Simulation summary

Q: What does r2SCAN with spin–orbit coupling give for Co3YGeB (space group P6/mmm)?
A: The magnetic anisotropy constant is -0.044 MJ/m³ and the magnetic anisotropy energy is -0.0068 meV per magnetic atom.

Task: estimate the HSE06 hybrid DFT result for Pt(Li) in MgCa2Li4Si2N6 (space group C2/m) (1 in every 12 substituted).
Answer: lattice constant a 5.992 Å, lattice constant b 9.787 Å, lattice constant c 5.685 Å, mean distance from the doped site to its 7 nearest neighbours 2.416 Å and change in volume per atom 3.874 %

Task: estimate the r2SCAN+rVV10 result for the (111) surface of LiMgPdGa (space group F-43m) (remark: perhaps lowered by a distortion).
Answer: surface energy 0.9 J/m²

Task: estimate the PBEsol+DMFT result for Ni6Te3Se (space group R3) (lattice fixed to that of Pd6Te3Se).
Answer: largest lasting moment of a d shell in the paramagnet 0.224 μB, largest instantaneous moment of a d shell 1.014 μB and mass enhancement of the quasiparticles 1.976

Q: What does r2SCAN meta-GGA give for Bi2TlK2F10 (space group P4/m)?
A: The formation energy is -2.6 eV per atom.

Q: What does Meep, on r2SCAN give for Os2LaB2 (space group Fddd)?
A: The contrast of the mask's dense lines is 97.4 % and the mask's difference in best focus between two pitches is 5.8 nm.

Task: estimate the HSE06 with spin–orbit coupling result for AuNa2Sb (space group Cmcm).
Answer: undoped conductivity over relaxation time (a, 300 K) 3.1e-05 ×10¹⁸ per Ω m s, undoped conductivity over relaxation time (a, 600 K) 0.015 ×10¹⁸ per Ω m s, undoped conductivity over relaxation time (a, 900 K) 0.15 ×10¹⁸ per Ω m s, undoped conductivity over relaxation time (b, 300 K) 1.4e-05 ×10¹⁸ per Ω m s, undoped conductivity over relaxation time (b, 600 K) 0.010 ×10¹⁸ per Ω m s and undoped conductivity over relaxation time (b, 900 K) 0.15 ×10¹⁸ per Ω m s

Q: What does r2SCAN+rVV10 give for a-(Al2O3)0.786(HfO2)0.214 (remark: a learned potential made the glass; this method failed its lab check; its conductivities tend to be low)?
A: The Allen-Feldman thermal conductivity (600 K) is 1.59 W/(m K).

Task: estimate the r2SCAN shifted to the HSE06 gap result for TiNiKS3 (space group P2_1/m).
Answer: refractive index at long wavelengths 3.12, electronic permittivity 9.73, refractive index at 589 nm 3.33, birefringence at long wavelengths 1.152, birefringence at 589 nm 1.404 and onset of direct absorption at 1 per μm 1.14 eV

Task: estimate the r2SCAN with HSE06's shift result for a-(TiO2)0.634(Nb2O5)0.242(SiO2)0.124 (remark: a learned potential made the glass).
Answer: computed Tauc gap 4.140 eV and refractive index at 633 nm 2.202

Task: estimate the mBEEF result for TiZrMgO5 (space group Cmc2_1).
Answer: formation energy -3.4 eV per atom

Task: estimate the r2SCAN meta-GGA result for TiPbTeO6 (space group P-6c2).
Answer: density 6.256 g/cm³, mean distance to the nearest neighbour 2.004 Å, lattice constant a 5.212 Å, lattice constant c 10.80 Å and mean distance from the Ti site to its 6 nearest neighbours 1.972 Å

Task: estimate the r2SCAN meta-GGA result for BiZn2Pd8 (space group C2/m).
Answer: states at Fermi level with spin-orbit coupling 0.35 per eV per atom

Q: What does r2SCAN with HSE06 band edges give for Li(i) in WLi4O5 (space group P-1) (at the chemical potential limit most favorable to the defect) (remark: further charges may be stable)?
A: The formation energy with Fermi level at valence band top (charge +1) is -3.03 eV and the formation energy with Fermi level at valence band top (charge 0) is 0.85 eV.

Q: What does r2SCAN+U+rVV10 shifted to the HSE06 gap give for KBiVCl6 (space group P-31c)?
A: The onset of direct absorption at 1 per μm is 3.31 eV, the computed onset above band gap is 0.16 eV, the onset of direct absorption at 10 per μm is 3.72 eV, the direct absorption at 589 nm is 0.00 per μm and the efficiency of an ideal solar cell 0.5 μm thick by direct absorption is 1.9 %.

Task: estimate the r2SCAN meta-GGA result for Cu2LaRbP2 (space group P-3m1).
Answer: formation energy -0.8 eV per atom

Task: estimate the r2SCAN meta-GGA result for FeCu2GeSe4 (space group I-42m).
Answer: nearest neighbours (Cu–Se) 2.40 Å, nearest neighbours (Ge–Se) 2.42 Å and nearest neighbours (Fe–Se) 2.45 Å

Task: estimate the HSE06 with spin–orbit coupling result for electron carriers in Ti2La2SiO9 (space group C2/m).
Answer: highest power factor over relaxation time (300 K) 13 ×10¹⁰ W/(m K² s), highest power factor over relaxation time (600 K) 17 ×10¹⁰ W/(m K² s) and highest power factor over relaxation time (900 K) 19 ×10¹⁰ W/(m K² s)

Task: estimate the r2SCAN shifted to the HSE06 gap result for VMg2N3 (space group C2/c).
Answer: refractive index at long wavelengths 2.72, electronic permittivity 7.39, refractive index at 589 nm 3.22, birefringence at long wavelengths 0.429, birefringence at 589 nm 1.077 and onset of direct absorption at 1 per μm 1.80 eV

Q: What does r2SCAN meta-GGA give for Mg5CrRh6 (space group Immm)?
A: The electrons per atom (filled shells, Cr 3d) is 4.8, the band centre from the Fermi level (filled shells, Cr 3d) is -2.10 eV, the electrons per atom (filled shells, Rh 4d) is 8.7 and the band centre from the Fermi level (filled shells, Rh 4d) is -2.09 eV.

Task: estimate the HSE06 hybrid DFT result for Ti4La2O11 (space group P31c).
Answer: computed least direct gap 3.95 eV and computed band gap with spin-orbit coupling 3.93 eV

Q: What does r2SCAN with HSE06 band edges give for Zr on Tb's site in TbTaO4 (space group C2/c) (in the growth that favours it most)?
A: The formation energy with Fermi level in mid gap is -0.98 eV.

Q: What does r2SCAN meta-GGA give for Sc5Co2Zn (space group I4/mcm)?
A: The states at the Fermi level is 0.67 per eV per atom.

Q: What does r2SCAN meta-GGA give for half-Heusler PtDySb?
A: The electronic permittivity is 17.9, the ionic permittivity is 1.44, the refractive index is 4.24, the birefringence is 0.000, the reflectance below the gap is 0.382 and the electronic polarisability is 14.4 Å³ per formula unit.